Calculated properties

We ran r²SCAN+rVV10 on YZrSb (I4/mmm) and found that its 4d-projected electron count per Y site in the occupied bands is 2.2, its centre of gravity of the occupied Y 4d states with respect to the Fermi energy is -1.93 eV, its 4d-projected electron count per Zr site in the occupied bands is 3.2, its centre of gravity of the occupied Zr 4d states with respect to the Fermi energy is -1.48 eV, its 5s-projected electron count per Sb site in the occupied bands is 1.4 and its centre of gravity of the occupied Sb 5s states with respect to the Fermi energy is -10.00 eV. We ran PBEsol on CsRbScInO4 (P2/m) and found that its lowest zone-center optical phonon frequency (negative if imaginary) is 58.84 cm^-1, its ε_∞ (isotropic average) is 4.375 and its static refractive index n(0) averaged over directions is 2.092. When CaIr2SiAs (P4/nmm) is calculated with r²SCAN, the volume-normalised absorption cross-section of a small spherical particle in water over 400–700 nm is 18 μm²/μm³ and the volume-normalised absorption cross-section of a small spherical particle in water over 700–1350 nm is 6.4 μm²/μm³. When HgO2 (Pa-3) (at 10 gigapascals) is calculated with BEEF-vdW, the lowest zone-center optical phonon frequency (negative if imaginary) is 31.84 cm^-1. When Zr6IrIn (R-3) is calculated with r²SCAN, the electric field gradient (EFG) V_zz at zirconium nuclei is 9.17 ×10²¹ V/m², the asymmetry parameter η of the Zr EFG tensor is 0.83, the magnitude of the Zr quadrupole coupling constant is 39.0 MHz, the highest-frequency Zr NQR line is 10.6 MHz and the asymmetry parameter η of the In EFG tensor is 0.00. We ran r²SCAN+D3(BJ)-ATM on LiYCl4 (C2/m) (+1% uniaxial strain along [010]) and found that its calculated lowest direct bandgap is 4.354 eV. When Rb2PrDyTe4 (P2/m) is calculated with r²SCAN+rVV10 shifted to the HSE06 gap (remark: 4f levels left out), the calculated optical absorption onset relative to E_g is 0.72 eV, the E_onset (direct absorption, α = 10/μm) is 2.78 eV, the direct contribution to the absorption coefficient at 589 nm is 0.11 per μm and the ideal solar cell efficiency for a 0.5 μm thick absorber with direct absorption only is 9.9 %. When Sc3Cu4Si4 (Immm) is calculated with r²SCAN, the average imaginary part of the interband relative permittivity (800–2500 nm) is 21. When the H interstitial neighboring the H interstitial (H_i–H_i) in C (Fd-3m) is calculated with HSE06 (remark: at or just beyond a band edge in HSE06), the transition level ε(0/+2) measured from the VBM is -0.10 eV and the transition level ε(0/+2) measured down from the CBM is 5.40 eV. When spinel HgCr2S4 is calculated with r²SCAN (remark: without LO-TO splitting), the ω_max(Γ) is 382 cm^-1. We ran r²SCAN on NaHF2 (Pnnm) and found that its calculated VBM–CBM gap is 8.11 eV. When Tm3PbC (Pm-3m) is calculated with r²SCAN, the Re(ε) at 633 nm is 8.8 and the imaginary permittivity ε″ at 633 nm is 17.